Simulation summary

Task: estimate the the RPA on the volume (on r2SCAN's orbitals) result for Mg₂ZnN₂ (I4/mmm, tetragonal).
Answer: volume by the RPA 12.02 Å³ per atom